First-principles data

HSE06+SOC run on monoclinic As1 Se3 Te1 (space group No. 11) finished: intrinsic S(300 K) along the σ_max axis = 5 μV K⁻¹, intrinsic S(600 K) along the σ_max axis = 8 μV K⁻¹, intrinsic S(900 K) along the σ_max axis = 9 μV K⁻¹, thermoelectric power of the undoped crystal along its second-best conducting axis at 300 K = -2 μV K⁻¹, thermoelectric power of the undoped crystal along its second-best conducting axis at 600 K = -3 μV K⁻¹, thermoelectric power of the undoped crystal along its second-best conducting axis at 900 K = -1 μV K⁻¹